tetragonal Rb2PdBr4 (space group P4/mmm, No. 123) by r2SCAN+rVV10 → energy separation ΔE to the next valence band 0.00 eV
hexagonal Mn3Pd2Au3 (space group P-62m, No. 189) by r2SCAN meta-GGA → mean atoms-in-molecules (AIM) basin volume for Mn 11.1 Å^3, mean atoms-in-molecules (AIM) basin volume for Pd 17.4 Å^3, mean atoms-in-molecules (AIM) basin volume for Au 20.3 Å^3
γ-GaSe, selenium-site rhenium (site 2 of 2), 1 in 14 by r2SCAN+rVV10 → net magnetic moment of the simulation cell (spin only) 3 μB
rhombohedral Rb4CeSc3Te8 (space group R-3m, No. 166) by r2SCAN+rVV10 → local magnetic moment on Ce 1.04 μB
monoclinic Na2MnThSe4 (space group P2/m, No. 10) by r2SCAN+rVV10 → volume 24.9 Å³ per atom
orthorhombic BaAu2PbTe4 (space group I222, No. 23), keeping the BaAu2GeTe4 lattice by r2SCAN meta-GGA → average DOS within approximately ±0.2 eV of the Fermi level 0.132 states/eV per atom
orthorhombic C4H6ClNO6S2 (space group P2_12_12_1, No. 19) by r2SCAN+rVV10 → E_above_hull 318 meV per atom, cohesive energy 4.28 eV atom⁻¹, mass density 1.91 g/cm3
double perovskite Ba2YIrO6 by HSE06 hybrid DFT → computed energy gap 0.83 eV
orthorhombic GdScS3 (space group Pnma, No. 62) by r2SCAN meta-GGA → maximum sphere-projected spin moment 6.97 μB, energy of the most stable non-altermagnetic spin configuration with respect to the most stable altermagnetic one -0.1 meV per magnetic atom
monoclinic C8H10N16O5 (space group C2/c, No. 15) by r2SCAN+rVV10 → conduction-band density-of-states effective mass 7.1 m₀, N_C (300 K) 4.7e+20 per cm³, ΔE to next CB 0.00 eV, hole eff. mass 12 m₀, hole density-of-states effective mass 12 m₀, effective valence band density of states (300 K) 1.1e+21 per cm³
tetragonal Sc2Rh4ZnAl (space group P4/mmm, No. 123) by DFT (PBEsol) → volume 14.5 Å³ per atom
monoclinic WPt2S6 (space group C2/m, No. 12) by r2SCAN+rVV10 → mass density 7.148 g/cm3, mean NN distance 2.392 angstrom, lattice parameter a 11.49 angstrom, b-axis length 3.462 angstrom, c 9.877 angstrom, ∠(a, c) of the conventional cell 115.0 deg